First-principles data

With HSE, we obtain for As in place of Si at the interface of TiN(001) on Si(001) (1.35×10¹⁴ per cm²) (remark: a coarse k-mesh; an idealized interface; the same calculation in r2SCAN failed its lab check) a shift of the electron barrier (doped less clean) of -0.30 eV.